DFT results

Crystal; Space group; Method; Remark; Result
trirutile-type magnesium ditantalate; -; r²SCAN; -; "volume of the unit cell 205.0 Å³; number of formula units Z 2"
monoclinic SnPt2La2; P2/m; MACE-MPA-0 (machine-learned potential); doubtful: it relaxed to a cell whose proportions differ from the given one's by over 8%; "volume of the unit cell (Z = 1) 127.4 Å³; volume per atom 25.48 Å³"
cubic ordered Ta0.75Nb0.25C; Pm-3m; r²SCAN; -; volume of the unit cell (8 atoms) 89.80 Å³
trigonal Mg6S2Se3Te; P3m1; MACE-MPA-0 (machine-learned potential); -; volume of the unit cell (12 atoms) 323.3 Å³